First-principles data

At the GGA-PBEsol level, ordered MgS0.25Se0.75 (Pm, #6) shows a unit cell volume of 201.5 Å³ and a number of atoms in the cell of 8.
According to GGA-PBEsol, Ta2NbAg6 (R-3m, #166) has a unit cell volume (hexagonal axes) of 449.4 Å³, a number of atoms in the cell of 27 and a volume per atom of 16.64 Å³.
According to Stillinger-Weber (force field), Cd4ZnSTe4 (R3m, #160) has a unit-cell volume (hexagonal axes) of 925.4 Å³, a number of atoms in the cell of 30 and a volume per atom of 30.85 Å³.
At the r²SCAN+D3(BJ) level, WMoSe2Te2 (C2/m, #12) shows a unit cell volume of 549.7 Å³, a number of formula units Z of 4 and a volume per atom of 22.90 Å³.
At the GGA-PBEsol level, Al2AsSb (Cm, #8) shows a unit-cell volume of 624.6 Å³ and a number of formula units Z of 6.
According to r²SCAN, CsAg2P6O18 (C2/m, #12) has a unit cell volume (54 atoms) of 803.5 Å³.
At the DFT-LDA level, CsNiCl3 (R-3m, #166) (remark: doubtful) shows a cell volume V (hexagonal axes) of 1008 Å³, a number of formula units Z of 9 and a volume per atom of 22.41 Å³.
According to PET-OMat-S (machine-learned potential), Sc2InN3 (I4/mmm, #139) has a unit cell volume (12 atoms) of 144.7 Å³.
According to GGA-PBEsol, KTlO2 (R-3m, #166) has a volume of the conventional unit cell (hexagonal axes) of 186.5 Å³ and a number of formula units Z of 3.
According to GGA-PBE, Be (Cmcm) has a unit cell volume of 31.66 Å³ and a number of atoms in the cell of 4.
According to r²SCAN, ordered In0.5Al0.5S (C2/m, #12) has a unit-cell volume of 407.7 Å³ and a number of atoms in the cell of 16.
At the r²SCAN level, YBi3O6 (Pa-3) shows a volume of the conventional unit cell (80 atoms) of 1366 Å³.